First-principles data

When SnZnO2 (Cmc21) is calculated with rev-vdW-DF2, the unit cell volume is 220.4 Å³, the number of atoms in the cell is 16 and the volume per atom is 13.77 Å³.
We ran r2SCAN+rVV10 on NiS6F2 (#12) and found that its unit cell volume (18 atoms) is 310.5 Å³.
When Cd3Pd (#221) is calculated with PET-MAD-S 1.6 (machine-learned potential), the unit cell volume is 74.56 Å³, the number of formula units Z is 1 and the volume per atom is 18.64 Å³.
We ran MACE-MPA-0 (machine-learned potential) on Zr2CSn (#166) and found that its unit cell volume (hexagonal axes) is 216.6 Å³ and its number of formula units Z is 3.
We ran PBEsol on W2TaCN2 (#38) and found that its unit cell volume is 124.6 Å³, its number of formula units Z is 2 and its volume per atom is 10.38 Å³.
We ran PBE on NaCdO2 (#123) and found that its unit cell volume is 50.62 Å³ and its number of atoms in the cell is 4.
We ran WC on Zn3S2Te (#119) and found that its volume of the unit cell is 269.0 Å³, its number of formula units Z is 2 and its volume per atom is 22.41 Å³.
We ran r2SCAN+D4 on Zn3As2 (P42/nmc) and found that its unit cell volume is 801.2 Å³, its number of formula units Z is 8 and its volume per atom is 20.03 Å³.
When MoNbV6 (#38) is calculated with r2SCAN, the cell volume V is 226.2 Å³ and the number of atoms in the cell is 16.
We ran PBE on Co3Fe2 (#62) and found that its cell volume V (Z = 4) is 228.0 Å³.
We ran PBEsol on diindium trioxide (In2O3) (#12) and found that its unit cell volume (20 atoms) is 264.6 Å³ and its volume per atom is 13.23 Å³.
When PdCu2O4 (I41/a) is calculated with PBEsol, the unit cell volume (Z = 4) is 287.1 Å³.
We ran PBE on Hf2SnBaO6 (#25) and found that its conventional cell volume (10 atoms) is 147.5 Å³.
When Ba2YNbO6 (Fm-3m) is calculated with MACE-MPA-0 (machine-learned potential), the unit cell volume (Z = 4) is 626.9 Å³ and the volume per atom is 15.67 Å³.
When GaMn4C (#97) is calculated with MS-B86bl (remark: not the ground state; doubtful), the conventional cell volume is 120.4 Å³ and the number of formula units Z is 2.
When Ga5Mn5Li2 (#123) is calculated with r2SCAN, the conventional cell volume is 173.3 Å³ and the number of atoms in the cell is 12.
When BiAg3Se4 (#38) is calculated with SevenNet-0 (machine-learned potential), the volume of the conventional unit cell (16 atoms) is 432.1 Å³.
When cubic double perovskite AlSr2SbO6 is calculated with r2SCAN, the volume of the conventional unit cell is 469.6 Å³, the number of formula units Z is 4 and the volume per atom is 11.74 Å³.
When Al4NSb3 (I-42m) is calculated with PBEsol, the cell volume (Z = 2) is 363.0 Å³ and the volume per atom is 22.69 Å³.
We ran r2SCAN on BiSn4Pd3Ba2 (#115) and found that its conventional cell volume (Z = 1) is 264.4 Å³ and its volume per atom is 26.44 Å³.
We ran PBEsol on TiCo6SiGe5 (#183) and found that its unit-cell volume (13 atoms) is 160.0 Å³.
When IrCu5MoW (#38) is calculated with PET-OMat-S (machine-learned potential), the cell volume V (Z = 2) is 213.3 Å³ and the volume per atom is 13.33 Å³.
When NiSrF6 (#166) is calculated with r2SCAN+U, the unit-cell volume (hexagonal axes) is 289.7 Å³ and the number of atoms in the cell is 24.
We ran optB86b-vdW on Mg2Be4SeS5 (P1) and found that its unit-cell volume is 208.4 Å³ and its number of formula units Z is 1.